Computed values

When In₃PAsSb in P3m1 is calculated with PET-MAD-S 1.6 (machine-learned potential), the unit cell volume (6 atoms) is 177.1 Å³ and the volume per atom is 29.52 Å³.
We ran r2SCAN on AuCaSrSb in F4̄3m and found that its unit cell volume (Z = 4) is 455.8 Å³.
When Al2SnTe in I-42d is calculated with WC, the unit cell volume is 486.9 Å³ and the number of formula units Z is 4.
When Hf₂SrBaO₆ in Cmmm is calculated with MACE-MPA-0 (machine-learned potential), the unit cell volume is 289.9 Å³ and the number of formula units Z is 2.
When Ni2AgCuAl2 in Amm2 is calculated with PBEsol, the unit cell volume is 179.1 Å³ and the number of formula units Z is 2.
We ran r2SCAN on AgInSnS4 in Imma and found that its unit cell volume is 634.2 Å³ and its number of atoms in the cell is 28.
When CdZn₂Mg₃S₃Se₃ in Cm is calculated with r2SCAN, the unit cell volume is 567.4 Å³ and the number of formula units Z is 2.
When BeSiN₂ in Pmc2₁ is calculated with HSE06, the unit cell volume (Z = 2) is 66.00 Å³ and the volume per atom is 8.250 Å³.